Computed values

| Formula | Space group | Case | Method | Remark | Result |
|---|---|---|---|---|---|
| BeP2 | P41212 | electrons | HSE06+SOC | - | highest power factor over relaxation time (300 K) 8.4 ×10¹⁰ W/(m K² s); highest power factor over relaxation time (600 K) 17 ×10¹⁰ W/(m K² s); highest power factor over relaxation time (900 K) 27 ×10¹⁰ W/(m K² s) |
| Ba3CaAu | Pm-3m, No. 221 | - | r2SCAN | - | elastic constant (C11) 29.9 GPa; elastic constant (C12) 10.2 GPa; elastic constant (C44) 8.0 GPa |
| TlSbO2 | C2/c, No. 15 | - | r2SCAN | - | net magnetic moment 0.00 μB/atom |
| HfNb8 | C2/m, No. 12 | - | r2SCAN | metallic, and in good metals electrons carry most of the heat | bulk over shear modulus 6.72; longitudinal sound speed 4.60 km/s; transverse sound speed 1.62 km/s; mean sound speed 1.84 km/s; Debye temperature 208 K; minimum lattice thermal conductivity 0.63 W/(m K) |
| BaPt4Bi12 | Im-3 | - | r2SCAN+rVV10 | - | colour CIELAB (L*) 82; colour CIELAB (a*) 1; colour CIELAB (b*) 3; colour CIELAB (C*) 3 |
| PdVF6 | P-1 | - | r2SCAN+U | - | shear modulus 23.2 GPa; Young's modulus 55.3 GPa; Poisson ratio 0.19; density 4.37 g/cm³; hydrostatic bulk modulus 27.5 GPa; universal anisotropy index 4.3 |
| orthorhombic cesium tetraiodocadmate | Pnma, No. 62 | - | r2SCAN+rVV10 | - | mean Bader charge (Cs) 0.84 e; mean Bader charge (Cd) 0.79 e; mean Bader charge (I) -0.62 e |
| BaSrAg2P2 | P-3m1 | - | r2SCAN+rVV10 | - | rms displacement along one axis at 298 K (Ba) 0.094 Å; rms displacement along one axis at 298 K (Sr) 0.095 Å; rms displacement along one axis at 298 K (Ag) 0.102 Å; rms displacement along one axis at 298 K (P) 0.098 Å |
| BaAu2O4 | I4_1/a, No. 88 | - | r2SCAN shifted to the HSE06 gap | - | onset of direct absorption at 1 per μm 3.18 eV; theoretical onset above band gap 0.08 eV; onset of direct absorption at 10 per μm 4.10 eV; direct absorption at 589 nm 0.00 per μm; efficiency of an ideal solar cell 0.5 μm thick by direct absorption 2.5 % |
| Ba2Mg6In | C2/m, No. 12 | - | r2SCAN | - | width of hyperbolic range 0.00 eV; mean interband ε2 from 800 to 2500 nm 44 |
| BiGe5Te4 | I4/mmm, No. 139 | - | r2SCAN+rVV10 | - | absorption of a small sphere in water (400 to 700 nm) 5.3 μm²/μm³; absorption of a small sphere in water (700 to 1350 nm) 1.3 μm²/μm³ |
| HfTaCo | Ima2, No. 46 | - | r2SCAN | - | states at the Fermi level per eV per atom of its element (Hf 5d) 0.79; states at the Fermi level per eV per atom of its element (Ta 5d) 0.91; states at the Fermi level per eV per atom of its element (Co 3d) 0.69 |
| Ta2Au | Fmmm, No. 69 | - | r2SCAN | - | electrons per atom (filled shells, Ta 5d) 4.1; band centre from the Fermi level (filled shells, Ta 5d) -2.09 eV; electrons per atom (filled shells, Au 5d) 9.5; band centre from the Fermi level (filled shells, Au 5d) -5.37 eV |
| LaAu3In4 | P4/mmm | neutral In interstitial, 32-atom cell, from the pure elements | r2SCAN+D3(BJ)-ATM | doubtful: it includes the strain energy of another functional's geometry | formation energy 1.14 eV |
| Sn2ZrSSe5 | P3m1, No. 156 | - | rVV10 | - | theoretical smallest direct gap 0.725 eV |
| TiAu3 | Pmmn, No. 59 | - | EV93 | - | density of states within about 0.2 eV of the Fermi level 0.668 states/eV per atom |
| HfSn3S7Se | P3m1, No. 156 | - | mTASK | - | mean electron effective mass 0.59 m_e |
| PbSnTe2 (100) surface | P4/mmm, No. 123 | terminated by a half layer of PbTe, with SnTe beneath, from the bulk band edges | r2SCAN+rVV10 | - | surface ionization energy 3.84 eV |
| BiHfCl7 (100) surface | Pmc2_1, No. 26 | - | r2SCAN+rVV10 | - | surface energy 0.11 J/m2 |
| Mo7Rh | P4/mmm, No. 123 | - | mBEEF | doubtful: it includes the strain energy of another functional's geometry | formation energy 0.07 eV/atom |
| Y8C3OSe3 | R-3m, No. 166 | - | r2SCAN | - | reflectance (450 nm) 28 %; reflectance (550 nm) 33 %; reflectance (633 nm) 31 %; reflectance (650 nm) 30 % |
| KNa3WO5 | C2/m | electrons | HSE06+SOC | The electrons are so heavy that they may hop rather than move in bands, which the calculation assumes | highest power factor over relaxation time (300 K) 11 ×10¹⁰ W/(m K² s); highest power factor over relaxation time (600 K) 14 ×10¹⁰ W/(m K² s); highest power factor over relaxation time (900 K) 14 ×10¹⁰ W/(m K² s) |
| CdTa(BF4)F6 | P2_1/c, No. 14 | - | r2SCAN | - | energy above hull 0.0 meV/atom; cohesive energy 5.01 eV/atom; density 4.80 g/cm³; formation energy with spin-orbit coupling -3.158 eV/atom |
| NaBaLaBr6 | P3, No. 143 | (0001) in-plane biaxial strain of -1% | HSE06 | - | volume 30.6 Å³/atom |
| ScHfNO2 | I212121 | -1% biaxial strain in the (001) plane | HSE06 | - | theoretical band gap 3.58 eV |
| Y2IrGeSi | C2/m | - | r2SCAN | - | volume 20.0 Å³/atom |
| SrCuAlS3 | P2_1/m, No. 11 | - | r2SCAN | - | hole mass (along b) 0.42 m_e; hole mass (at 6° from the normal to the bc plane) 6.3 m_e; hole mass (at 6° from c) 24 m_e |
| Rb2PbCr2O8 | R-3m | holes | HSE06+SOC | The holes are so heavy that they may hop rather than move in bands, which the calculation assumes | Seebeck coefficient at 300 K (doping 1e+18 per cm³) 776 μV/K; Seebeck coefficient at 300 K (doping 1e+19 per cm³) 578 μV/K; Seebeck coefficient at 300 K (doping 1e+20 per cm³) 380 μV/K; Seebeck coefficient at 300 K (doping 1e+21 per cm³) 180 μV/K |
| Ba2RuAlO6 | Fm-3m | +1.5% shear strain between [110] and [001] | HSE06 | not the ground state | net magnetic moment 0.30 μB/atom |
| Sc3Rh2Ag | P4/mmm | - | r2SCAN | - | formation energy -0.82 eV/atom |
| Cu2ScAlO4 | R-3m | - | r2SCAN | - | lattice constant a 3.031 Å; lattice constant c 68.54 Å; density 4.805 g/cm³; mean distance to the nearest neighbour 1.889 Å |
| Heusler TiCo2Al | - | - | MACE-MPA-0 (machine-learned potential) | - | shear modulus (Hill average) 95.38 GPa; Young's modulus (Hill average) 246.2 GPa; elastic constant C11 280.9 GPa; elastic constant C12 153.3 GPa; elastic constant C44 124.9 GPa; Poisson's ratio (Hill average) 0.290 |